{"formula": "Lu4O", "sg": "#221", "xc": "PET-OMAD-S (machine-learned potential)", "remark": "without LO-TO splitting", "top optical phonon [cm⁻¹]": 304}
{"formula": "NaNiInCl6", "sg": "#163", "xc": "r²SCAN+U", "field gradient Vzz (Na) [×10²¹ V/m²]": -0.21, "field gradient's asymmetry (Na)": 0.00, "quadrupole coupling size (Na) [MHz]": 0.517, "highest NQR line (Na) [MHz]": 0.258, "field gradient Vzz (Ni) [×10²¹ V/m²]": 0.12, "field gradient's asymmetry (Ni)": 0.00}
{"formula": "Au2In2SeS3", "sg": "#5", "xc": "HSE06", "calculated least direct gap [eV]": 1.73, "calculated band gap with spin-orbit coupling [eV]": 1.58, "calculated least direct gap with spin-orbit coupling [eV]": 1.71}
{"formula": "Ag8Zn3Ga2", "sg": "#12", "xc": "r2SCAN", "resistivity times mean free path along worst axis [×10⁻¹⁶ Ω m²]": 18.1}
{"formula": "Y3In3TiS8", "sg": "#166", "xc": "HSE06 + SOC", "undoped Seebeck coefficient (a, 300 K) [μV/K]": -101, "undoped Seebeck coefficient (a, 600 K) [μV/K]": -53, "undoped Seebeck coefficient (a, 900 K) [μV/K]": -15, "undoped Seebeck coefficient (c, 300 K) [μV/K]": 527, "undoped Seebeck coefficient (c, 600 K) [μV/K]": 354, "undoped Seebeck coefficient (c, 900 K) [μV/K]": 278}
{"formula": "AlHf4N3", "sg": "#194", "xc": "r2SCAN", "bulk modulus [GPa]": 205}
{"formula": "BaZnAlSi2", "sg": "#119", "xc": "LDA", "density of states within about 0.4 eV of the Fermi level [states/eV per atom]": 0.379}
{"formula": "CaH2Br2", "sg": "#2", "xc": "r²SCAN + SOC", "valence spin splitting [meV]": 0.00, "valence spin splitting coefficient α [eV Å]": 0.00, "conduction spin splitting [meV]": 0.00, "conduction spin splitting coefficient α [eV Å]": 0.00}
{"formula": "Sr2CoO4", "sg": "P21/c", "xc": "r²SCAN+U", "field gradient Vzz (Co) [×10²¹ V/m²]": 3.79, "field gradient's asymmetry (Co)": 0.35, "quadrupole coupling size (Co) [MHz]": 38.5, "highest NQR line (Co) [MHz]": 8.14}
{"formula": "Am2Zr7O16", "sg": "#148", "xc": "r2SCAN", "energy of formation [eV per atom]": -3.62}
{"formula": "NaYP2S6", "sg": "#2", "xc": "r2SCAN", "elastic constant (C45) [GPa]": -0.4, "elastic constant (C46) [GPa]": 0.1, "elastic constant (C56) [GPa]": -2.9}
{"formula": "Li3ScP2", "sg": "#164", "xc": "HSE06", "calculated least direct gap [eV]": 1.64, "calculated band gap with spin-orbit coupling [eV]": 0.44}